orthorhombic NiCo₃Si₈ (Cmmm) | GGA-PBE | cell volume (Z = 2): 312.3 Å³
monoclinic Ga₄N₃As (Cm) | HISS | cell volume: 216.9 Å³ | number of atoms in the cell: 16